DFT results

Task: estimate the DFT-PBEsol result for VAg$_2$PO$_6$ (C2/m).
Answer: volume of the unit cell 489.0 Å³ and number of atoms in the cell 40

Q: What does PET-MAD-S 1.6+D3(BJ) (machine-learned potential) give for GaNaCs$_2$Br$_6$ (Fm-3m)?
A: The volume of the unit cell (Z = 4) is 1270 Å³.

Task: estimate the DFT (r2SCAN) result for Pt$_2$LuSi$_2$ (P4/nmm).
Answer: volume of the unit cell 167.4 Å³ and number of formula units Z 2

Task: estimate the DFT (r2SCAN) result for Cd$_2$TlFe$_3$ (P4/mmm).
Answer: volume of the unit cell 101.1 Å³ and number of formula units Z 1

Q: What does MACE-MPA-0 (machine-learned potential) give for Ga$_2$ZnSiP$_4$ (I-42m)?
A: The volume of the unit cell is 323.5 Å³ and the number of atoms in the cell is 16.

Task: estimate the DFT (r2SCAN) result for ZnV$_4$C$_2$P (P-6m2).
Answer: volume of the unit cell (Z = 1) 91.74 Å³ and volume per atom 11.47 Å³

Task: estimate the DFT (r2SCAN) result for ZnMgSr (P2$_1$/c).
Answer: volume of the unit cell (Z = 4) 335.8 Å³

Q: What does r2SCAN+rVV10 give for Ge$_{31}$ReTe$_8$Se$_{24}$ (R3m)?
A: The volume of the unit cell (hexagonal axes, 192 atoms) is 4648 Å³.

Task: estimate the DFT (r2SCAN) result for triclinic CaMoO7W (P-1).
Answer: volume of the unit cell 299.6 Å³ and number of atoms in the cell 20

Q: What does DFT (LDA) give for Nb$_2$MgB$_6$ (P6/mmm)?
A: The volume of the unit cell is 79.49 Å³, the number of atoms in the cell is 9 and the volume per atom is 8.832 Å³.

Task: estimate the SevenNet-l3i5 (machine-learned potential) result for Ca3La3Pb2 (R-3m).
Answer: volume of the unit cell (hexagonal axes) 799.2 Å³, number of atoms in the cell 24 and volume per atom 33.30 Å³

Q: What does LAK give for PdPtSi$_2$ (Pmc2$_1$)?
A: The volume of the unit cell (8 atoms) is 123.0 Å³ and the volume per atom is 15.37 Å³.

Task: estimate the DFT (r2SCAN) result for Al$_2$Zr$_5$AsN (C2/c).
Answer: volume of the unit cell 645.8 Å³ and number of formula units Z 4

Q: What does rev-vdW-DF2 give for VBiBa$_2$N$_4$ (P4mm)?
A: The volume of the unit cell is 147.0 Å³ and the number of formula units Z is 1.

Q: What does DFT (r2SCAN) give for SrGeN$_2$ (I-42d)?
A: The volume of the unit cell (Z = 4) is 229.3 Å³.

Q: What does WC give for zinc-blende cadmium sulfide?
A: The volume of the unit cell (8 atoms) is 195.5 Å³.